Compound, Symmetry, Theory, Result
HfMoSi, #69, r²SCAN, volume of the conventional unit cell (Z = 8) 386.8 Å³
TaPt2S2Se4, #156, r2SCAN+D3(BJ), unit-cell volume 191.0 Å³; number of atoms in the cell 9; volume per atom 21.22 Å³
HgZn2O3, #8, SevenNet-l3i5 (machine-learned potential), cell volume V 342.4 Å³; number of atoms in the cell 24; volume per atom 14.27 Å³
zinc-blende ZnSe, -, r2SCAN+D3(BJ)-ATM, unit cell volume 179.7 Å³; number of formula units Z 4
yttrium monobromide, #164, rVV10, unit-cell volume (4 atoms) 122.8 Å³
Zr3Fe4Ge4, #139, r²SCAN, unit cell volume (22 atoms) 350.7 Å³
ScIn2Al3N6, #157, PET-OMAD-S (machine-learned potential), unit cell volume 152.3 Å³; number of atoms in the cell 12
Ba2SrPb3O9, Pm, MACE-MPA-0 (machine-learned potential), cell volume (15 atoms) 244.6 Å³
Ti3Sn2N2, #166, GGA-PBEsol, conventional cell volume (hexagonal axes) 297.6 Å³; number of atoms in the cell 21
Sr3Bi2Te6, R-3m, HSE06+D3, unit cell volume (hexagonal axes) 1184 Å³; number of formula units Z 3; volume per atom 35.89 Å³
MgNiSi2, P21/m, r²SCAN, volume of the conventional unit cell 117.9 Å³; number of formula units Z 2
Zr2Ti2Si3Ge, #6, LDA, cell volume V 126.9 Å³; number of formula units Z 1; volume per atom 15.86 Å³